Computed values

Nb4CuInC2 (P-6m2) was studied in r²SCAN (remark: metallic, and in good metals electrons carry most of the heat), where its bulk over shear modulus equals 1.87, its longitudinal sound speed equals 6.24 km/s, its transverse sound speed equals 3.49 km/s, its mean sound speed equals 3.88 km/s, its Debye temperature equals 470 K and its minimum lattice thermal conductivity equals 1.2 W/(m K). Within r²SCAN, Pb7S3Se3Te (R3m) (-1% (0001) biaxial strain) is found to have a lattice constant a of 4.299 Å, a lattice constant c of 75.20 Å, a density of 7.909 g/cm³, a mean distance to the nearest neighbour of 3.039 Å, a shortest distance from Te to its first shell of neighbours of 3.211 Å and a longest distance from Te to its first shell of neighbours of 3.211 Å. Within r²SCAN, the (010) face of ZrTiCo (Pnma) (NSP calculation) is found to have a surface energy of 2.06 J/m2. a rhombohedral Al2O3(01-12)/AlAsO4(01-12) junction was studied in r2SCAN+rVV10, where its shortest distance across equals 1.76 Å. Within r2SCAN+U, CrWO4 (Cmmm) is found to have a mean linear thermal expansion (200 K) of 2.4 ppm/K, a mean linear thermal expansion (300 K) of 3.6 ppm/K, a mean linear thermal expansion (400 K) of 4.4 ppm/K, a mean linear thermal expansion (500 K) of 4.8 ppm/K, a mean linear thermal expansion (700 K) of 5.2 ppm/K and a mean linear thermal expansion (1000 K) of 5.5 ppm/K. Within evGW@r2SCAN, Sr2AgO2I (R-3m) is found to have a calculated band gap of 5.19 eV. La4Ag3Au2 (P-3m1) was studied in r²SCAN, where its states at Fermi level with spin-orbit coupling equals 0.73 per eV per atom. Ruddlesden–Popper Ba3Zr2O7 was studied in the study of doping limits (r2SCAN+rVV10, against HSE06's band edges), where its n-type doping limit below the conduction-band bottom equals -0.53 eV and its p-type doping limit above the valence-band top equals 0.91 eV. LiBiMnF6 (P-31c) was studied in r2SCAN+U shifted to the HSE06 gap, where its refractive index at long wavelengths equals 1.63, its electronic permittivity equals 2.65, its refractive index at 589 nm equals 1.65, its birefringence at long wavelengths equals 0.007, its birefringence at 589 nm equals 0.008 and its Abbe number equals 39. CdSnAsP (I212121) (at 600 K) was studied in r2SCAN+rVV10, where its lattice thermal conductivity within one 100 nm grain (a) equals 2.1 W/(m K), its lattice thermal conductivity within one 100 nm grain (b) equals 2.3 W/(m K) and its lattice thermal conductivity within one 100 nm grain (c) equals 2.0 W/(m K). Hf6FeBi2 (P-62m) was studied in r²SCAN, where its field gradient Vzz (Fe) equals 3.55 ×10²¹ V/m², its field gradient's asymmetry (Fe) equals 0.26, its field gradient Vzz (Bi) equals -3.77 ×10²¹ V/m², its field gradient's asymmetry (Bi) equals 0.26, its quadrupole coupling size (Bi) equals 38.4 MHz and its highest NQR line (Bi) equals 6.37 MHz. Li2AgZrF8 (I-4) was studied in HSE, where its calculated least direct gap equals 2.70 eV. InGeSe (R-3m) was studied in G0W0 from HSE06 with spin-orbit coupling, where its inversion energy by G0W0 (negative if inverted) equals 1.00 eV and its margin of the class by G0W0 equals 1.00 eV. Y2SiSe (C2/c) was studied in r²SCAN, where its states at the Fermi level equals 0.14 per eV per atom. Within DFT-LDA, the neutral Te vacancy (V_{Te}) (site 7 of 9) in BiIn2Sb3Te9 (P1) (supercell size: 30 atoms, reference: pure elements) (remark: doubtful: it includes the strain energy of another functional's geometry) is found to have a formation energy of 1.30 eV. AgZn2GaSe4 (Pm) was studied in HSE06 + SOC, where its undoped Seebeck coefficient (best conducting, 300 K) equals -215 μV/K, its undoped Seebeck coefficient (best conducting, 600 K) equals -140 μV/K, its undoped Seebeck coefficient (best conducting, 900 K) equals -110 μV/K, its undoped Seebeck coefficient (second, 300 K) equals -800 μV/K, its undoped Seebeck coefficient (second, 600 K) equals -434 μV/K and its undoped Seebeck coefficient (second, 900 K) equals -311 μV/K. Within r2SCAN+D3(BJ), GeI3 (R-3) is found to have a calculated smallest direct gap of 2.220 eV. Fm-3m BaO(100) on P21/c LaTaO4(100) was studied in r2SCAN+rVV10, where its work of separation equals 1.21 J/m², its shortest distance across equals 2.31 Å and its interface dipole equals -1.64 eV. Within GGA-PBEsol, SrCa2S3 (P-3m1) is found to have a formation energy of -2.21 eV/atom. cubic cesium perchlorate was studied in r²SCAN (remark: without LO-TO splitting), where its highest zone-center phonon equals 1101 cm-1. P-type carriers in pyrite-type ruthenium disulfide was studied in r2SCAN + SOC (remark: The undoped crystal's own electrons and holes change the coefficient by 10 μV/K or more up to 10¹⁸ per cm³ at 600 K and up to 10¹⁹ at 900 K, and the second set's often at heavier doping and lower temperature too. Those values, of which some even have their sign reversed, hang on the gap, and on giving electrons and holes the same relaxation time. r2SCAN usually makes a gap too narrow. HSE06 gives these bands a gap of 1.72 eV), where its Seebeck coefficient at 600 K (doping 1e+18 per cm³) equals 836 μV/K, its Seebeck coefficient at 600 K (doping 1e+19 per cm³) equals 672 μV/K, its Seebeck coefficient at 600 K (doping 1e+20 per cm³) equals 475 μV/K and its Seebeck coefficient at 600 K (doping 1e+21 per cm³) equals 281 μV/K. Within r2SCAN+U, PdCrO2 (R-3m) (remark: in its own antiferromagnetic order) is found to have a magnetic moment of 0.00 μB/atom. Within r²SCAN, BaIr2Zn3 (Cmcm) is found to have a nearest neighbours (Ir–Zn) of 2.54 Å and a nearest neighbours (Ba–Zn) of 3.17 Å. Ca3Pt4Al7 (C2/m) was studied in r²SCAN, where its interband ε2 (3 eV) equals 7.4 and its interband ε2 (5 eV) equals 5.9.